[HSE06] MgSc3Mn2 (P4/mmm), on the lattice of MgSc3Ru2 (remark: doubtful): softest optical mode frequency at q = 0 (negative if unstable) = 108.4 cm-1
[GGA-PBEsol] CdPt2In (Pmm2): softest optical mode frequency at q = 0 (negative if unstable) = 30.61 cm-1
[rVV10] C4H12F4O2Se2Sn2 (P-1): softest optical mode frequency at q = 0 (negative if unstable) = 51.51 cm-1
[GGA-PBEsol] TlScF6 (R-3) (remark: doubtful: two programs disagree under PBEsol): softest optical mode frequency at q = 0 (negative if unstable) = 79.35 cm-1